Simulation summary

1. orthorhombic CoC<sub>4</sub>N<sub>2</sub>H<sub>4</sub>Br<sub>2</sub> in Cmmm: rVV10 (remark: another spin order may be lower) net magnetic moment 1.00 μB per formula unit
2. trigonal SrMn<sub>2</sub>As<sub>2</sub> in P-3m1: rVV10 (remark: in its own antiferromagnetic order) net moment per formula unit 0.00 μB
3. monoclinic PdGeSb in P2<sub>1</sub>/c: r2SCAN meta-GGA net magnetic moment 0.00 μB per formula unit
4. orthorhombic CaAuAlO<sub>4</sub> in P2<sub>1</sub>2<sub>1</sub>2<sub>1</sub>: r2SCAN meta-GGA total magnetic moment per formula unit 0.00 μ_B
5. Ba2UMnS5O in I4mm: HSE06 hybrid DFT (remark: another spin order may be lower) magnetic moment 5.0 μB/formula unit
6. rhombohedral Mg<sub>2</sub>Mn<sub>5</sub>STe<sub>6</sub> in R3m: r2SCAN meta-GGA (remark: not the ground state) magnetic moment 25.00 μB per formula unit
7. triclinic CuTiF<sub>6</sub> in P-1: r2SCAN meta-GGA total magnetic moment per formula unit 0.00 μ_B
8. GdScS3 in Pnma: PBE+D3 (remark: in its own antiferromagnetic order) magnetic moment 0.00 μB/formula unit
9. orthorhombic Ta<sub>3</sub>CAs in Cmcm: r2SCAN meta-GGA magnetic moment per formula unit 0.00 μB
10. cubic Al<sub>4</sub>C<sub>3</sub> in Fd-3m: HSE06 hybrid DFT total spin moment 0.00 μB per formula unit
11. orthorhombic perovskite MgTiO<sub>3</sub>: r2SCAN+U magnetic moment 0.00 μB/formula unit
12. orthorhombic Mg<sub>8</sub>ZrHg<sub>7</sub> in Pmm2: r2SCAN meta-GGA total magnetic moment 0.00 μB/formula unit
13. orthorhombic IrCo<sub>2</sub>Ni in Pmm2: r2SCAN+rVV10 (remark: another spin order may be lower) magnetic moment 5.22 μB per formula unit
14. monoclinic Hg<sub>8</sub>Cd<sub>3</sub>OsTe<sub>8</sub>S<sub>4</sub> in Cm: r2SCAN+rVV10 total spin moment 0.00 μB per formula unit
15. rhombohedral V<sub>2</sub>In<sub>2</sub>N in R-3m: r2SCAN meta-GGA magnetic moment per formula unit 0.00 μB
16. 2H-LiNbSe<sub>2</sub>: r2SCAN meta-GGA total spin moment per formula unit 0.00 μB
17. monoclinic Ba<sub>2</sub>N<sub>2</sub>(CN<sub>2</sub>) in C2/m: r2SCAN meta-GGA total spin moment 0.00 μB per formula unit
18. rhombohedral MgMnTc<sub>2</sub>O<sub>6</sub> in R3: r2SCAN+U (remark: the magnetic order is undecided) magnetic moment 0.00 μB per formula unit
19. Mg5Pd4Sb4 in P-43m: r2SCAN meta-GGA magnetic moment 0.00 μB per formula unit
20. rhombohedral Sc<sub>4</sub>CoIr<sub>2</sub> in R-3m: r2SCAN meta-GGA magnetic moment 0.00 μB per formula unit
21. tetragonal Y<sub>2</sub>IrAlH<sub>12</sub> in I-42d: r2SCAN meta-GGA total magnetic moment per formula unit 0.00 μB
22. natisite-type Li<sub>2</sub>TiSiO<sub>5</sub>: r2SCAN meta-GGA total magnetic moment per formula unit 0.00 μ_B
23. orthorhombic Ba<sub>3</sub>Ni<sub>3</sub>As<sub>4</sub> in Fmmm: r2SCAN meta-GGA magnetic moment 0.00 μB/formula unit
24. rhombohedral Lu<sub>2</sub>AuO<sub>2</sub>F<sub>3</sub> in R-3m: r2SCAN meta-GGA magnetic moment 0.00 μB/formula unit
25. rhombohedral Sc<sub>2</sub>CrAl<sub>3</sub> in R-3m: r2SCAN meta-GGA net magnetic moment 0.00 μB per formula unit
26. hexagonal LaMgPt in P-62m: r2SCAN meta-GGA total spin moment 0.00 μB per formula unit
27. trigonal SrCaMn<sub>2</sub>O<sub>6</sub> in P312: r2SCAN+U total magnetic moment 0.00 μB/formula unit
28. trigonal Tl<sub>3</sub>MnV<sub>2</sub>F<sub>9</sub> in P-3m1: r2SCAN+U total magnetic moment per formula unit 5.00 μ_B
29. orthorhombic CaBiO<sub>2</sub>Cl in Cmcm: r2SCAN meta-GGA total magnetic moment 0.00 μB/formula unit
30. perovskite NaOsO<sub>3</sub>: HSEsol (remark: in its own antiferromagnetic order) magnetic moment 0.00 μB/formula unit
31. hexagonal TbNb<sub>4</sub>S<sub>8</sub> in P6<sub>3</sub>/mmc: r2SCAN meta-GGA (remark: 4f moments left out; the magnetic order is undecided) magnetic moment 0.50 μB/formula unit
32. Th4PdZn in I422: r2SCAN meta-GGA net magnetic moment 0.00 μB per formula unit